Simulation summary

Compound & Symmetry & System & Method & Remark & Result \\
\hline
Tl2ReTcS4 & P1 & temperature: 300 & self-consistent phonons (a learned potential corrected by r2SCAN+rVV10, on DFT's structure as the potential relaxed it when warm) & - & vibrational contribution to the free energy at 300 K by SCPH with an interatomic potential corrected to the r2SCAN level -23.2 meV per atom; vibrational entropy at 300 K from SCPH with an r2SCAN-corrected machine-learning potential 280.0 J/(mol K); σ^A (300 K, SCPH, r2SCAN-corrected MLIP, no zero-point motion) 0.18 \\
amorphous SiBOxNy (Si:B = 95:5, O:N = 95:5) & - & - & r2SCAN+rVV10 & a learned potential made the glass; the cells have voids & vibrational entropy at 300 K 1.62 k_B per atom; ZPE 107 meV per atom \\
Ca3MoO6 & P2_1/c, #14 & - & r2SCAN, quasi-harmonic to first order, at constant pressure, with the electrons' part, if any & - & heat capacity at constant pressure at 300 K (r2SCAN) 200 J/(mol K) \\
Ni6CuAl3 & P21/m & - & r²SCAN & - & distance to the convex hull 51 meV per atom; E_coh per atom 4.67 eV atom⁻¹; DOS at EF 0.52 per eV per atom; unrenormalised electronic heat capacity coefficient 12.4 mJ/(mol K²); crystal density 7.32 g cm⁻³ \\